Calculated properties

barium tellurite (P2$_{1}$/m, monoclinic), La at the Ba position (LaBa), under the most favorable growth conditions for the defect by r2SCAN with HSE06 band edges => formation energy with Fermi level in mid gap 0.02 eV
orthorhombic magnesium silicon nitride, interstitial H atom (H$_{i}$), under the most favorable growth conditions for the defect by r2SCAN with HSE06 band edges => formation energy with Fermi level in mid gap 2.26 eV
Pt$_{2}$SnS$_{6}$ (C2/m, monoclinic), S-on-Sn antisite (SSn), under the most favorable growth conditions for the defect by r2SCAN+rVV10 with HSE06 band edges (remark: further charges may be stable) => formation energy with Fermi level in mid gap 1.75 eV
PtGeSe (Pca2$_{1}$, orthorhombic), As at the Se position (AsSe), under the most favorable growth conditions for the defect by r2SCAN with HSE06 band edges => formation energy with Fermi level in mid gap 0.39 eV
zincblende Ge$_{0.5}$Si$_{0.5}$ (F$\bar{4}$3m, cubic), Sn at the Ge position (SnGe), under the most favorable growth conditions for the defect by r2SCAN with HSE06 band edges => formation energy with Fermi level in mid gap 0.59 eV
Ba$_{3}$SrZn$_{2}$W$_{2}$O$_{12}$ (R3m, rhombohedral), K at the Ba position (KBa), Wyckoff site 3a, (x, y, z) = (0, 0, 0.25), atomic chemical potentials minimizing the defect formation energy by r2SCAN with HSE06 band edges => formation energy with Fermi level in mid gap 0.20 eV
KDyS$_{2}$ (R$\bar{3}$m, rhombohedral), Cl at the S position (ClS), under the most favorable growth conditions for the defect by r2SCAN+rVV10 with HSE06 band edges => formation energy with Fermi level in mid gap -0.38 eV
Sr$_{2}$ZrO$_{4}$ (Pbam, orthorhombic), O self-interstitial (O$_{i}$), under the most favorable growth conditions for the defect by r2SCAN with HSE06 band edges (remark: further charges may be stable) => formation energy with Fermi level in mid gap 0.65 eV
Na$_{2}$PbI$_{4}$ (Cmmm, orthorhombic), Te at the I position (TeI), Wyckoff position 4g (0.24, 0, 0), chemical potential limit giving the lowest defect formation energy by r2SCAN+rVV10 with HSE06 band edges => formation energy with Fermi level in mid gap 0.87 eV
calcite-type indium borate (R$\bar{3}$c, rhombohedral), missing B atom (VB), under the most favorable growth conditions for the defect by r2SCAN with HSE06 band edges (remark: further charges may be stable) => formation energy with Fermi level in mid gap 4.85 eV
Ga$_{4}$SnSb$_{2}$Se (I$\bar{4}$2m, tetragonal), F at the Se position (FSe), under the most favorable growth conditions for the defect by r2SCAN+rVV10 with HSE06 band edges (remark: further charges may be stable) => formation energy with Fermi level in mid gap 1.60 eV
wurtzite AlN (P63mc), B on Al's site, in the growth that favours it most by r2SCAN with HSE06 band edges => formation energy with Fermi level in mid gap 2.06 eV
Hf$_{3}$O$_{3}$N$_{2}$ (Cmcm, orthorhombic), Hf self-interstitial (Hf$_{i}$), under the most favorable growth conditions for the defect by r2SCAN with HSE06 band edges (remark: further charges may be stable) => formation energy with Fermi level in mid gap 1.76 eV
chalcopyrite zinc tin antimonide, Zn-on-Sn antisite (ZnSn), under the most favorable growth conditions for the defect by r2SCAN+rVV10 with HSE06 band edges (remark: further charges may be stable) => formation energy with Fermi level in mid gap 0.18 eV
Bi$_{3}$InSn$_{2}$Se$_{8}$ (C2/m, monoclinic), N at the Se position (NSe), 4i site at (0.34, 0, 0.32), under the growth conditions most favorable for the defect by r2SCAN+rVV10 with HSE06 band edges => formation energy with Fermi level in mid gap 2.57 eV
copper magnesium tin sulfide (I$\bar{4}$2m, tetragonal), Al at the Sn position (AlSn), under the most favorable growth conditions for the defect by r2SCAN with HSE06 band edges => formation energy with Fermi level in mid gap 0.38 eV
tungsten sulfoselenide (P$\bar{6}$m2, hexagonal), F at the Se position (FSe), under the most favorable growth conditions for the defect by r2SCAN+rVV10 with HSE06 band edges (remark: further charges may be stable) => formation energy with Fermi level in mid gap 1.37 eV
pyrochlore-type lanthanum zirconate, La-on-Zr antisite (LaZr), under the most favorable growth conditions for the defect by r2SCAN with HSE06 band edges => formation energy with Fermi level in mid gap 0.24 eV
ZnAl$_{2}$GeN$_{4}$ (I$\bar{4}$2m, tetragonal), In at the Zn position (InZn), at the chemical potentials of the host's decomposition phases by r2SCAN with HSE06 band edges => formation energy with Fermi level in mid gap 0.86 eV
wurtzite magnesium selenide (P6$_{3}$mc, hexagonal), interstitial Li atom (Li$_{i}$), under the most favorable growth conditions for the defect by r2SCAN+rVV10 with HSE06 band edges => formation energy with Fermi level in mid gap -0.29 eV
periclase (magnesium oxide), S at the O position (SO), under the most favorable growth conditions for the defect by r2SCAN with HSE06 band edges (remark: further charges may be stable) => formation energy with Fermi level in mid gap 2.85 eV
RhSbS3 (Pnma), Te on Sb's site, in the growth that favours it most by r2SCAN with HSE06 band edges (remark: further charges may be stable) => formation energy with Fermi level in mid gap 0.86 eV
Cs$_{2}$Ac$_{2}$ZrSe$_{6}$ (C2/m, monoclinic), Zr-on-Ac antisite (ZrAc), under the most favorable growth conditions for the defect by r2SCAN+rVV10 with HSE06 band edges (remark: further charges may be stable) => formation energy with Fermi level in mid gap -0.30 eV
rhombohedral yttrium oxyfluoride, Y self-interstitial (Y$_{i}$), under the most favorable growth conditions for the defect by r2SCAN with HSE06 band edges (remark: further charges may be stable) => formation energy with Fermi level in mid gap 1.01 eV